- CsRbZnTe (space group F-43m): PBEsol lowest zone-centre optic mode frequency (negative when imaginary) 40.35 1/cm, one-third of the trace of the high-frequency dielectric tensor 6.802, isotropically averaged refractive index n(λ → ∞) 2.608, refractive index difference n_e − n_o 0.000
- marcasite-type iron diselenide, point defect H_i, under the most favorable growth conditions for the defect: r²SCAN with HSE06 band edges defect formation energy of the +1 charge state for E_F at the valence band edge 1.19 eV, defect formation energy of the 0 charge state for E_F at the valence band edge 2.60 eV, defect formation energy of the -1 charge state for E_F at the valence band edge 3.41 eV
- C7H16NPSi (space group P21/m): r²SCAN+rVV10 b-axis hole effective mass 2.5 m_0, m_h* at 18° from [101] 3.9 m_0, m_h* at 11° from [10−1] 16 m_0
- Mg6NiMnO8 (space group P4/mmm), absolute temperature 600 K: r²SCAN+U cubic anharmonic force as a percentage of the harmonic force at classical thermal displacements 19, Γ_4ph as a percentage of Γ_total for heat-carrying phonons 11
- barium pyroselenite (BaSe2O5) (space group C2/c): r²SCAN+rVV10 energy above the hull (EAH) 50 meV/atom, cohesion energy 4.33 eV per atom, crystallographic density D_x 4.81 g/cm3
- wolframite InTaO4 (space group P2/c), In on Ta's site: r²SCAN with HSE06 band edges (remark: further charges may be stable) zero-phonon line energy E_ZPL for capture of an electron by the defect with charge -1 3.50 eV, lattice relaxation energy for electron capture by the -1 charge state 1.08 eV, average vibrational quantum for electron capture by a centre of charge -1 51 meV, HR factor S, lower limit (e⁻ capture, charge state -1) 21.3, classical CC-diagram barrier to nonradiative electron trapping by a defect of charge -1 1.37 eV, emission peak energy for radiative electron capture in charge state -1 2.43 eV
- Cs4LiPu3O12 (space group I4/m): r²SCAN+U depth of the other spin channel's band edge below the valence band maximum 0.25 eV, opposite-spin conduction band edge above the CBM 0.43 eV
- Ac2AgNiO6 (space group P21/c): r²SCAN+U net spin moment 0.0 μB per atom
- ordered Si0.5Ge0.125Sn0.375 (space group Cm): MS2 (remark: doubtful: the gap is so narrow that the bands may be crossed or inverted) calculated lowest direct bandgap 0.135 eV
- Ca3Ni2Ge3 (space group Cmcm): r²SCAN mean Bader charge on calcium atoms 1.35 e, mean Bader charge on nickel atoms -0.60 e, mean Bader charge on germanium atoms -0.95 e
- Zn4MnO5 (space group P3m1): r²SCAN+U elastic stiffness constant C11 194 GPa, elastic stiffness constant C12 117 GPa, elastic stiffness constant C13 110 GPa, elastic stiffness constant C33 216 GPa, elastic stiffness constant C44 32.4 GPa, elastic stiffness constant C14 -0.9 GPa
- YMgAg2 (space group Fm-3m): r²SCAN shear elastic modulus 17.7 GPa, E 49.0 GPa, Poisson ratio 0.39, crystallographic density D_x 6.47 g/cm3, bulk modulus (K) 71.4 GPa, universal anisotropy index (5G_V/G_R + K_V/K_R − 6) 0.05
- Hf2Ni2Rh4B (space group I4/mmm): r²SCAN V/N 13 A^3/atom
- Y4PdSi3 (space group Pmm2): r²SCAN DOS at the Fermi level 0.52 per eV per atom
- o-trizirconium tetranitride: perturbation theory (r²SCAN) clamped-ion permittivity ε_∞ used for AMSET transport calculations 9.6
- LaSnSbO6 (space group P312), (11-20) face, 5.3 Å thick layer: r²SCAN surface EA 4.4 eV
- TmN(100)/ZnO(10-10) heterojunction: r²SCAN+rVV10 with HSE06 band edges (remark: 4f levels left out) barrier height for holes going from the film to the substrate 2.07 eV, barrier height for electrons going from the substrate to the film 0.49 eV
- L12 VPd3, +1.5% [001] uniaxial strain: WC (remark: doubtful) Fermi-surface average of v_F 2.088 10⁵ m/s
- indium titanate (In2TiO5) (space group Pnma), holes: r²SCAN + spin-orbit coupling (remark: The holes are so heavy that they may hop rather than move in bands, which the calculation assumes) maximum S²σ/τ at 600 K 20 ×10¹⁰ W/(m K² s)
- Hf2ZrZn6 (space group P6/mmm): r²SCAN elastic stiffness constant C11 232 GPa, elastic stiffness constant C12 57.2 GPa, elastic stiffness constant C13 83.4 GPa, elastic stiffness constant C33 172 GPa, elastic stiffness constant C44 85.8 GPa
- BaCa2MoN4 (space group Pbca): r²SCAN electron DOS mass m_de 3.3 m_0, effective density of states for electrons at room temperature 1.5e+20 cm⁻³, energy separation between the two lowest conduction bands 0.00 eV, valence-band hole effective mass 6.6 m_0, density of states effective mass of holes 11 m_0, N_v at room temperature 9.4e+20 cm⁻³
- KLiCeI5 (space group C2/c): r²SCAN+U calculated energy gap 2.1 eV
- CaAl2Si2-type BaMg2As2 (space group P-3m1): r²SCAN + spin-orbit coupling intrinsic a-axis conductivity per unit relaxation time (σ_a/τ) at T = 900 K 0.0036 ×10¹⁸ per Ω m s, intrinsic c-axis conductivity normalised by the relaxation time τ at 900 K 0.0013 ×10¹⁸ per Ω m s
- TiFe2Pd8 (space group C2/m): r²SCAN calculated energy gap 0.0 eV
- Sr2N2F (space group C2/c): r²SCAN+D3(BJ)+SOC E_form -1.7 eV per atom
- potassium pyrotellurite (K2Te2O5) (space group P21/c): r²SCAN static dielectric constant 13
- Sr3As2 (space group P-3m1), on the lattice of Ca3As2: PBEsol lowest zone-centre optic mode frequency (negative when imaginary) 98.52 1/cm
- TiPt4Al3 (space group I4/mmm): HSE06 average DOS within approximately ±0.2 eV of the Fermi level 0.353 states/eV per atom
- Li4(BH4)(NH2)3 (space group I213): r²SCAN (remark: signs depend on the cell's orientation) electronic part of the linear electro-optic coefficient r41 -0.02 pm/V
- Nb4AgAu5 (space group P4/mmm): r²SCAN real part of the dielectric function at 633 nm -10, imaginary part of the dielectric function at 633 nm 18
- Os2B3 (space group P63/mmc): LDA E_form -0.3 eV per atom
- Ti2SiN (space group P63/mmc), spin-orbit: if heavy: r²SCAN phonon-limited resistivity at room temperature along the most conductive direction (r2SCAN, with any spin-orbit correction) 9.59 μΩ·cm, resistivity anisotropy ρ_max/ρ_min (r2SCAN, with any spin-orbit correction) 4.52, r2SCAN Ziman electron-phonon resistivity at 77 K, SOC-corrected where applicable 1.14 μΩ·cm, d ln ρ_e-ph/dT at room temperature (r2SCAN, SOC-corrected where applicable) 0.434 % per K, Drude scattering time τ at room temperature 15.5 fs, intraband plasma energy at the r2SCAN level 4.94 eV